formula; space group; method; result
Mn2FeNi; P4mm; r²SCAN; maximum spin moment within an atomic sphere 3.70 μ_B
Mo₄SiB; P4/mcc; r²SCAN; "G 147 GPa; Young modulus 374 GPa; Poisson's ratio 0.28; mass density 8.82 g/cm^3; bulk modulus B 277 GPa; universal anisotropy factor AU 0.06"